First-principles data

1. a-La0.72Sr0.28O1.36: r2SCAN+rVV10 (remark: a learned potential made the glass) density 5.685 g/cm³, Young's modulus 67.7 GPa, mean coordination of the cations 5.90, mean bond length 2.460 Å, formation energy -3.45 eV/atom
2. NbTaCo (Imma): MACE-MPA-0 (machine-learned potential) lowest optical phonon at the zone centre (negative if imaginary) 44.26 cm⁻¹
3. ZnGa2GeN4 (I-42m), Ga_Ge center, assuming phase equilibrium with the bulk decomposition products: r2SCAN with HSE06 band edges (remark: further charges may be stable) formation energy with Fermi level at valence band top (charge +1) 2.75 eV, formation energy with Fermi level at valence band top (charge 0) 2.33 eV, formation energy with Fermi level at valence band top (charge -1) 2.76 eV
4. MnPtGeO6 (P-31c): HSE06 electronic permittivity 7.96, refractive index 2.82, birefringence 0.010, reflectance below the gap 0.227, electronic polarisability 14.6 Å³ per formula unit
5. SrSn2P2 (R-3m): r2SCAN+rVV10 nearest neighbours (Sn–P) 2.71 Å, nearest neighbours (Sr–P) 3.07 Å
6. SrLaPt2P2 (P-3m1), V_Pt (q = 0) center, 24-atom supercell, elemental reference states: HSE06 (remark: doubtful: it includes the strain energy of another functional's geometry) formation energy 1.74 eV
7. double perovskite La2ZnPtO6, Li_Zn center: r2SCAN with HSE06 band edges (remark: further charges may be stable) zero phonon line (electron capture at charge 0) 2.91 eV, relaxation energy (electron capture at charge 0) 0.60 eV, mean phonon energy (electron capture at charge 0) 65 meV, lower bound on the Huang Rhys factor (electron capture at charge 0) 9.4, classical barrier to nonradiative capture (electron capture at charge 0) 2.20 eV, emission peak if radiative (electron capture at charge 0) 2.31 eV
8. GaIr2O6 (P321): r2SCAN bulk modulus 255 GPa
9. Rb2HgNp3O12 (C2/m): r2SCAN shifted to the HSE06 gap refractive index at 589 nm (at 12° from a) 2.05, refractive index at 589 nm (along b) 2.16, refractive index at 589 nm (at 42° from c) 2.19
10. Hf2NiAg (Fm-3m): LDA density of states within about 0.2 eV of the Fermi level 1.066 states/eV per atom, mean Fermi velocity 3.647 10⁵ m/s
11. V2FePd (P4/mmm): r2SCAN mean Bader charge (V) 0.87 e, mean Bader charge (Fe) -0.85 e, mean Bader charge (Pd) -0.89 e
12. La3BiO3 (C2/m): r2SCAN mean distance from La to its 4 nearest neighbours 2.440 Å
13. W-Zr metallic glass (25 at.% Zr, balance W): r2SCAN (remark: a learned potential made the glass; some cells are partly ordered; this method failed its lab check) total thermal conductivity (600 K) 10.9 W/(m K)
14. MgCdSn2P4 (I-4), holes: r2SCAN+SOC highest power factor over relaxation time (300 K) 16 ×10¹⁰ W/(m K² s), highest power factor over relaxation time (600 K) 46 ×10¹⁰ W/(m K² s), highest power factor over relaxation time (900 K) 74 ×10¹⁰ W/(m K² s)
15. inverse spinel nickel gallate (Imma), (001)-oriented surface, terminated by a half-occupied layer of Ga2O4 over Ga: r2SCAN+U filled surface states above valence top 0.16 eV, tensile surface stress averaged over directions -0.1 N/m
16. CdIn2SiAs4 (I-42m): HSE06 computed least direct gap 0.98 eV, computed band gap with spin-orbit coupling 0.89 eV